Calculated properties

## orthorhombic LaGd2Mg3Ir2Pt (Amm2), Mössbauer signal from 155Gd nuclei
r2SCAN results
isomer shift δ at the Gd site referred to a source embedded in SmPd3: 0.17 mm/s
Mössbauer quadrupole coupling of gadolinium: 2.39 mm/s
EFG tensor eigenvalue Vzz for Gd: 5.44 ×10²¹ V/m²
EFG asymmetry parameter η at the Gd site: 0.92